Calculated properties

MgZr5In3 (space group P63/mcm) by DFT-r2SCAN => zirconium 4d density of states at the Fermi energy per eV per zirconium atom 1.13, indium 5s density of states at the Fermi energy per eV per indium atom 0.014, indium 5p density of states at the Fermi energy per eV per indium atom 0.17
Ca3Au2Sb2 (space group C2/m) by r2SCAN+rVV10 => calcium 3d density of states at the Fermi energy per eV per calcium atom 0.23, gold 5d density of states at the Fermi energy per eV per gold atom 0.055, antimony 5s density of states at the Fermi energy per eV per antimony atom 0.021, antimony 5p density of states at the Fermi energy per eV per antimony atom 0.47
La2CuGeN (space group P21/m) by DFT-r2SCAN => lanthanum 5d density of states at the Fermi energy per eV per lanthanum atom 0.55, lanthanum 4f density of states at the Fermi energy per eV per lanthanum atom 0.040, copper 3d density of states at the Fermi energy per eV per copper atom 0.094, germanium 4s density of states at the Fermi energy per eV per germanium atom 0.006, germanium 4p density of states at the Fermi energy per eV per germanium atom 0.27, nitrogen 2p density of states at the Fermi energy per eV per nitrogen atom 0.059
SrTa3Se6 (space group P63/mcm) by r2SCAN+rVV10 => strontium 4d density of states at the Fermi energy per eV per strontium atom 0.12, tantalum 5d density of states at the Fermi energy per eV per tantalum atom 0.95, selenium 4p density of states at the Fermi energy per eV per selenium atom 0.089
Y2CuAgSn2 (space group Pm) by DFT-r2SCAN => yttrium 4d density of states at the Fermi energy per eV per yttrium atom 0.25, copper 3d density of states at the Fermi energy per eV per copper atom 0.025, silver 4d density of states at the Fermi energy per eV per silver atom 0.016, tin 5s density of states at the Fermi energy per eV per tin atom 0.001, tin 5p density of states at the Fermi energy per eV per tin atom 0.086
Ca6Au5Zn (space group Immm) by DFT-r2SCAN => calcium 3d density of states at the Fermi energy per eV per calcium atom 0.65, gold 5d density of states at the Fermi energy per eV per gold atom 0.051, zinc 3d density of states at the Fermi energy per eV per zinc atom 0.006
Ti4NbS8 (space group R-3m) by DFT-r2SCAN => titanium 3d density of states at the Fermi energy per eV per titanium atom 1.15, niobium 4d density of states at the Fermi energy per eV per niobium atom 0.71, sulfur 3p density of states at the Fermi energy per eV per sulfur atom 0.10
Ba2YbAg5S6 (space group C2/m) by DFT-r2SCAN => silver 4d density of states at the Fermi energy per eV per silver atom 0.16, barium 5d density of states at the Fermi energy per eV per barium atom 0.042, ytterbium 5d density of states at the Fermi energy per eV per ytterbium atom 0.023, ytterbium 4f density of states at the Fermi energy per eV per ytterbium atom 2.90, sulfur 3p density of states at the Fermi energy per eV per sulfur atom 0.33